crystal	symmetry	theory	DOS effective mass md* of the conduction band [m_0]	conduction-band effective DOS at room temperature [per cm³]	spacing of the two lowest CBs [eV]	effective mass of a hole (m*h) [m_0]	mdh* [m_0]	effective density of states in the valence band at room temperature [per cm³]
Ga2Te2Se	Cc	r²SCAN+rVV10	0.18	1.9e+18	0.30	0.53	0.97	2.4e+19
Cr₂SrO₇	P4₂/nmc, tetragonal	DFT-r2SCAN	9.0	6.8e+20	0.00	32	19	2.1e+21
GaLaO₃	P4/mbm, tetragonal	DFT-r2SCAN	0.61	1.2e+19	0.41	1.1	1.1	2.7e+19